Calculated properties

| crystal | symmetry | system | theory | remark | result |
|---|---|---|---|---|---|
| D022 TaAl3 | I4/mmm | -3.6% biaxial strain in the (110) plane, other dimensions held | DFT (PBEsol) | doubtful | Drude plasma energy (mean over directions) 1.902 eV |
| AuScGe | P6_3mc, no. 186 | - | DFT (PBEsol) | - | Drude plasma energy (mean over directions) 1.523 eV; Drude plasma energy (in the basal plane) 1.672 eV; Drude plasma energy (along c) 1.170 eV; resistivity times mean free path, ρλ (mean over directions) 74.49 10⁻¹⁶ Ω m²; resistivity times mean free path, ρλ (in the basal plane) 75.27 10⁻¹⁶ Ω m²; resistivity times mean free path, ρλ (along c) 73.00 10⁻¹⁶ Ω m² |
| B2 CdCa | - | - | DFT (PBEsol) | - | Drude plasma energy (mean over directions) 6.151 eV; resistivity times mean free path, ρλ (mean over directions) 10.62 10⁻¹⁶ Ω m²; Poisson's ratio (Hill average) 0.252; longitudinal speed of sound in a polycrystal 3.686 km/s; transverse speed of sound in a polycrystal 2.123 km/s; elastic Debye temperature 234.5 K |
| rock-salt ScAs | Fm-3m | - | DFT (r2SCAN) | - | Drude plasma energy (mean over directions) 2.588 eV; resistivity times mean free path, ρλ (mean over directions) 52.82 10⁻¹⁶ Ω m²; Poisson's ratio (Hill average) 0.226; longitudinal speed of sound in a polycrystal 5.997 km/s; transverse speed of sound in a polycrystal 3.568 km/s; elastic Debye temperature 429.6 K |